Formula; Symmetry; Method; Result
Nb2O5; P41212; DFT (r2SCAN); "unit cell volume 391.4 Å³; number of formula units Z 4"
NaI; Fm-3m; DFT (PBEsol); cell volume V (8 atoms) 262.6 Å³
ilmenite-type MgTiO3; -; DFT (LDA); cell volume (hexagonal axes, 30 atoms) 299.9 Å³
BaPb2BrF5; P4/nmm; DFT (r2SCAN); "unit-cell volume 345.1 Å³; number of formula units Z 2"
Hf4CoP; Fdd2; DFT (r2SCAN); "unit-cell volume 853.9 Å³; number of atoms in the cell 48"
LaAuAl3; I4mm; DFT (PBE); "cell volume 210.6 Å³; number of formula units Z 2"
Na2MgMn2P2F2; I4/mmm; DFT (r2SCAN); "unit cell volume 267.3 Å³; number of formula units Z 2; volume per atom 14.85 Å³"
Sc2V2PtCu; P4/mmm; PET-OMAD-S (machine-learned potential); volume of the conventional unit cell (6 atoms) 95.54 Å³